DFT results

Task: estimate the HSE06 with spin–orbit coupling result for MgS0.9375Te0.0625/Hg0.5Zn0.5S on ZnSe(001).
Answer: conduction-band offset (second layer minus the first layer) -1.612 eV, valence-band offset (first layer minus the second layer) -0.438 eV, calculated bandgap of the first layer 3.630 eV and calculated bandgap of the second layer 1.580 eV

Q: What does a dielectric-dependent hybrid with spin–orbit coupling give for the La0.5Bi0.5Ga0.25In0.75O3/Ba0.5Pb0.5Zr0.75Ti0.25O3 interface, pseudomorphic on La0.5Bi0.5Ga0.25In0.75O3(001) (remark: this method failed a lab check: barrier for electrons)?
A: The conduction-band offset (second layer minus the first layer) is -0.449 eV.

Task: estimate the HSE06 with spin–orbit coupling result for the AlAsSb (Sb fraction 0.6875)/InGaSb (In fraction 0.125) interface, pseudomorphic on GaSb(001).
Answer: conduction-band offset (second layer minus the first layer) -0.335 eV, valence-band offset (first layer minus the second layer) -0.580 eV, calculated bandgap of the first layer 1.368 eV and calculated bandgap of the second layer 0.453 eV

Q: What does HSE06 with spin–orbit coupling give for the AlAsP (P fraction 0.8125)/InGaP (In fraction 0.875) interface, pseudomorphic on GaAs(110)?
A: The conduction-band offset (second layer minus the first layer) is 0.023 eV, the valence-band offset (first layer minus the second layer) is -0.536 eV, the calculated bandgap of the first layer is 1.998 eV and the calculated bandgap of the second layer is 1.484 eV.

Q: What does HSE06 with spin–orbit coupling give for the Ge/SiGe (Ge fraction 0.3125) interface, pseudomorphic on Si0.03125Ge0.96875(110)?
A: The conduction-band offset (second layer minus the first layer) is -0.266 eV, the valence-band offset (first layer minus the second layer) is 0.418 eV, the calculated bandgap of the first layer is 0.710 eV and the calculated bandgap of the second layer is 0.863 eV.

Task: estimate the HSE06 with spin–orbit coupling result for the InAsP (P fraction 0.75)/InP interface, pseudomorphic on In0.8125Ga0.1875P(001).
Answer: conduction-band offset (second layer minus the first layer) 0.115 eV, valence-band offset (first layer minus the second layer) 0.182 eV, calculated bandgap of the first layer 1.109 eV and calculated bandgap of the second layer 1.406 eV

Q: What does HSE06 with spin–orbit coupling give for the HgZnSe (Hg fraction 0.5)/ZnSTe (Te fraction 0.75) interface, pseudomorphic on ZnS0.25Te0.75(001)?
A: The conduction-band offset (second layer minus the first layer) is 1.36 eV, the valence-band offset (first layer minus the second layer) is -0.389 eV, the calculated bandgap of the first layer is 0.846 eV and the calculated bandgap of the second layer is 1.82 eV.

Task: estimate the HSE06 with spin–orbit coupling result for the SiSn (Sn fraction 0.125)/SiGe (Ge fraction 0.90625) interface, pseudomorphic on Si0.09375Ge0.90625(001).
Answer: conduction-band offset (second layer minus the first layer) 0.476 eV, valence-band offset (first layer minus the second layer) -0.350 eV, calculated bandgap of the first layer 0.685 eV and calculated bandgap of the second layer 0.811 eV